{"compound": "AuCo2Sn", "space_group": "P-6m2, #187", "method": "r2SCAN", "remark": "another spin order may be lower", "M_tot per f.u. [μB]": 2.86}
{"compound": "BaAlSn3", "space_group": "P2/m, #10", "method": "r2SCAN", "net magnetic moment [μB/formula unit]": 0.00}
{"compound": "Rb3Ba2PuO6", "space_group": "C2/m, #12", "method": "r2SCAN", "total spin moment [μB per formula unit]": 0.00}
{"compound": "LiNi(SO4)(OH)", "space_group": "P-1, #2", "method": "r2SCAN+U", "net magnetisation [μB per formula unit]": 0.00}